Calculated properties

* Pb<sub>4</sub>(CO<sub>3</sub>)I<sub>6</sub>·H<sub>2</sub>O [P2<sub>1</sub>/m]: r2SCAN+rVV10 cell volume V (Z = 2) 841.5 Å³, volume per atom 24.75 Å³
* InAlSe2 [C2/c]: r²SCAN volume of the unit cell 437.5 Å³, number of formula units Z 4, volume per atom 27.34 Å³
* Ni1 O5 Ti2 [Cmcm]: HSE unit cell volume (32 atoms) 358.7 Å³, volume per atom 11.21 Å³
* Ge1 Os3 Si2 V3 [Ima2]: GGA-PBE conventional cell volume 508.7 Å³, number of formula units Z 4
* B1 In5 P5 Sb1 [Pmm2]: GGA-PBEsol unit cell volume 287.3 Å³, number of formula units Z 1, volume per atom 23.94 Å³
* TiNiCuAl [P-6m2]: EAM (force field) volume of the unit cell 121.1 Å³, number of formula units Z 2
* Co1 Ni2 Ta2 [I4/mmm]: r²SCAN cell volume 135.4 Å³, number of atoms in the cell 10
* Al1 B1 Be3 Ga4 N12 Si3 [Pc]: HSE volume of the conventional unit cell 439.2 Å³, number of atoms in the cell 48
* rock-salt NbC [Fm-3m]: LDA unit cell volume 86.91 Å³, number of formula units Z 4
* Al3 As6 Ga2 Sb1 [P3m1]: PBEsol+SOC unit cell volume (Z = 1) 291.5 Å³, volume per atom 24.29 Å³
* Cs4 Rb2 Se3 [P4<sub>2</sub>/mnm]: GGA-PBE unit cell volume 1066 Å³, number of atoms in the cell 18
* Y2Fe2CoIr [C2/m]: r²SCAN unit cell volume (12 atoms) 201.6 Å³
* CdH12TeO9 [R3]: GGA-PBEsol unit cell volume (hexagonal axes) 632.1 Å³, number of atoms in the cell 69, volume per atom 9.161 Å³
* Ca1 F6 K1 La1 [Cmcm]: r²SCAN cell volume 564.5 Å³, number of atoms in the cell 36
* C<sub>14</sub>H<sub>14</sub>PtO<sub>16</sub> [P-1]: rVV10 volume of the unit cell (45 atoms) 431.9 Å³
* TiPN3 [Amm2]: GGA-PBEsol volume of the conventional unit cell 127.4 Å³, number of atoms in the cell 10
* Nb3 Ta2 W1 [R-3m]: GGA-PBEsol unit-cell volume (hexagonal axes, Z = 3) 321.4 Å³
* Cr3Si-type Nb<sub>3</sub>Sb: MS2 volume of the conventional unit cell (8 atoms) 145.5 Å³
* Cr1 N5 Nb4 [R-3m]: MACE-MPA-0 (machine-learned potential) unit-cell volume (hexagonal axes) 313.6 Å³, number of formula units Z 3, volume per atom 10.45 Å³
* Au1 Zn1 Zr2 [P4mm]: AM05 unit cell volume 75.14 Å³, number of atoms in the cell 4
* Ce4 Co1 La2 Sn2 [Amm2]: PET-OMat-S (machine-learned potential) (remark: doubtful: it relaxed to a cell whose proportions differ from the given one's by over 8%) volume of the conventional unit cell 511.6 Å³, number of formula units Z 2
* ZrAlSe [P4/nmm]: GGA-PBEsol unit-cell volume 115.5 Å³, number of atoms in the cell 6, volume per atom 19.26 Å³
* F6 Mg1 Ni1 Rb1 [Imma]: r2SCAN+U cell volume 510.1 Å³, number of formula units Z 4, volume per atom 14.17 Å³
* Al6 Pt5 Y3 [Immm]: r²SCAN unit-cell volume 495.9 Å³, number of formula units Z 2
* Cu1 Ni4 Pd4 [I4mm]: r²SCAN unit cell volume 228.8 Å³, number of atoms in the cell 18, volume per atom 12.71 Å³
* TiTa2Cr [P4/mmm]: MS1 unit cell volume (4 atoms) 63.76 Å³, volume per atom 15.94 Å³
* Ni3 Pd2 [C2/m]: GGA-PBE volume of the unit cell 128.1 Å³, number of formula units Z 2
* Li1 Na1 S2 Zn1 [P3m1]: BEEF-vdW unit-cell volume 93.73 Å³, number of atoms in the cell 5, volume per atom 18.75 Å³
* h-BN: r2SCAN+D4 unit cell volume 35.68 Å³, number of formula units Z 2
* Ba7 Ca16 P16 Zn1 [P3m1]: LAK conventional cell volume 1246 Å³, number of formula units Z 1
* Ag2 Cu1 W1 [Pmmm]: GGA-PBEsol conventional cell volume (Z = 1) 60.41 Å³, volume per atom 15.10 Å³
* Rh: RPBE volume of the unit cell (4 atoms) 57.20 Å³